Task: estimate the r2SCAN+rVV10 result for orthorhombic lead bromide (PbBr2).
Answer: vibrational entropy (50 K) 36.9 J/(mol K), vibrational entropy (100 K) 77.1 J/(mol K), vibrational entropy (200 K) 125.4 J/(mol K), vibrational entropy (298 K) 154.8 J/(mol K), vibrational entropy (600 K) 206.7 J/(mol K) and vibrational entropy (1000 K) 244.8 J/(mol K)
Experimentally, it has a standard entropy of 161.5 J/(mol K) (orthorhombic, 298 K).

Q: What does r2SCAN give for Co3Pt (space group Pmmm)?
A: The energy above hull is 62 meV/atom, the cohesive energy is 5.02 eV/atom, the states at Fermi level is 0.73 per eV per atom, the unenhanced Sommerfeld coefficient is 6.84 mJ/(mol K²), the density is 12.73 g/cm³ and the formation energy with spin-orbit coupling is -0.050 eV/atom.

Task: estimate the r2SCAN result for WMo3 (space group R-3m, #166).
Answer: isochoric heat capacity (50 K) 17.2 J/(mol K), isochoric heat capacity (100 K) 56.4 J/(mol K), isochoric heat capacity (200 K) 85.2 J/(mol K), isochoric heat capacity (298 K) 92.8 J/(mol K), isochoric heat capacity (600 K) 98.0 J/(mol K) and isochoric heat capacity (1000 K) 99.2 J/(mol K)

Q: What does r2SCAN give for Li2CaSn (space group Fm-3m, #225)?
A: The energy above hull is 0.0 meV/atom, the cohesive energy is 2.70 eV/atom, the states at Fermi level is 0.02 per eV per atom, the unenhanced Sommerfeld coefficient is 0.20 mJ/(mol K²), the density is 3.46 g/cm³ and the formation energy with spin-orbit coupling is -0.580 eV/atom.

Task: estimate the r2SCAN result for YCoIn2 (space group Cmcm, #63).
Answer: energy above hull 110 meV/atom, cohesive energy 3.74 eV/atom, states at Fermi level 0.62 per eV per atom, unenhanced Sommerfeld coefficient 5.84 mJ/(mol K²) and density 7.41 g/cm³

Task: estimate the PBEsol+DMFT result for VMoB2 (space group Amm2, #38).
Answer: electronic heat capacity coefficient γ 5.288 mJ/(mol K²)

Task: estimate the r2SCAN+rVV10 result for PaOBr2 (space group R3m, #160).
Answer: energy above hull 0.0 meV/atom, cohesive energy 5.72 eV/atom, states at Fermi level 0.05 per eV per atom, unenhanced Sommerfeld coefficient 0.44 mJ/(mol K²), density 7.14 g/cm³ and formation energy with spin-orbit coupling -2.562 eV/atom

Q: What does r2SCAN+rVV10 give for Cs3NaPu2Br9 (space group P-3m1)?
A: The energy above hull is 0.0 meV/atom, the cohesive energy is 3.60 eV/atom, the states at Fermi level is 0.41 per eV per atom, the unenhanced Sommerfeld coefficient is 14.4 mJ/(mol K²), the density is 4.76 g/cm³ and the formation energy with spin-orbit coupling is -1.951 eV/atom.